First-principles data

formula & symmetry & system & theory & median phonon mean free path for heat conduction [nm] & κ-weighted median phonon speed [km/s] & median phonon lifetime (heat-carrying modes) [ps] \\
\hline
TaIrSi & F-43m & at 300 K & r²SCAN & 190 & 2.5 & 57 \\
Mg3Nb6O11 & P-3m1 & at 300 K & r²SCAN & 110 & 4.0 & 25 \\
MgZnSn2As4 & I-4 & at 300 K & r2SCAN+rVV10 & 210 & 2.1 & 87 \\
YIn(AsO4)2 & I-4m2 & at 300 K & r²SCAN & 22 & 3.2 & 7.0 \\
wakefieldite (YVO4) & - & at 300 K & r²SCAN & 24 & 3.4 & 6.5 \\
Ba2OsH6 & Fm-3m & at 300 K & r²SCAN & 49 & 1.9 & 24 \\
Sr2YBiO6 & P21/c & at 300 K & r²SCAN & 45 & 3.0 & 12 \\
KP & P212121 & at 300 K & r2SCAN+rVV10 & 7.5 & 1.8 & 4.0 \\
α-Sr2V2O7 & P-1 & at 300 K & r²SCAN & 5.5 & 2.0 & 2.3 \\
AgPd2(PO4)2 & Fddd & at 600 K & r²SCAN & 23 & 2.7 & 8.0 \\
Sr6ZrO8 & Fm-3m & at 300 K & r²SCAN & 49 & 3.3 & 15 \\
GdY3V4O16 & C222 & at 600 K & r²SCAN & 15 & 3.3 & 3.6 \\
AgScV2O7 & C2 & at 300 K & r²SCAN & 1.8 & 2.0 & 0.94 \\
D019 Ni3Sn & - & at 600 K & r²SCAN & 5.6 & 2.5 & 2.0 \\
ZnBeSe2 & P-4m2 & at 600 K & r²SCAN & 44 & 2.4 & 17 \\
CsGdZnSe3 & Cmcm & at 600 K & r2SCAN+rVV10 & 6.8 & 1.5 & 4.8 \\
CrSnIrO6 & P42nm & at 600 K & r2SCAN+U & 53 & 3.5 & 13 \\
Ba2Sc2O5 & Ima2 & at 300 K & r²SCAN & 45 & 2.9 & 15 \\
AgGaGeO4 & I-4 & at 600 K & r²SCAN & 5.5 & 1.8 & 3.0 \\
Hf2SeS3 & P-3m1 & at 600 K & r2SCAN+rVV10 & 42 & 2.6 & 19 \\
Mg4ZrN4 & P-1 & at 300 K & r²SCAN & 54 & 4.6 & 10 \\
Ca3C3Se & P1 & at 300 K & r²SCAN & 16 & 3.7 & 4.0 \\
CuSe2O5 & C2/c & at 300 K & r2SCAN+rVV10 & 10 & 2.0 & 5.0 \\
CaSnS3 & R-3 & at 300 K & r²SCAN & 49 & 2.7 & 17 \\
Y2WO6 & P2/c & at 300 K & r²SCAN & 42 & 3.1 & 12 \\
MgZn2As2 & P-3m1 & at 300 K & r²SCAN & 12 & 2.3 & 4.9 \\
BaSnF6 & R-3 & at 300 K & r²SCAN & 6.0 & 1.9 & 2.9 \\
CuAu2F8 & P21/c & at 300 K & r²SCAN & 13 & 1.6 & 7.4 \\
ZnFe(PO4)2 & P21/m & at 300 K & r2SCAN+U & 23 & 3.1 & 6.5 \\
spinel MgSc2Te4 & - & at 600 K & r2SCAN+rVV10 & 48 & 1.7 & 18 \\
PbAl2S4 & Cccm & at 300 K & r²SCAN & 4.1 & 2.8 & 1.4 \\
Zn2SiO5 & Imm2 & at 300 K & r²SCAN & 55 & 2.7 & 17 \\